Calculated properties

CuLiMg5NiO8 [Immm], double counting: following, bands: r2scan, kelvin: 600 by r2SCAN+DMFT at 600 K, paramagnetic -> paramagnetic DFT+DMFT gap 4.0 eV, largest dynamically screened local magnetic moment along a single axis in the paramagnetic phase (DMFT) 1.84 μ_B, largest DMFT instantaneous on-site magnetic moment (z component) 1.88 μ_B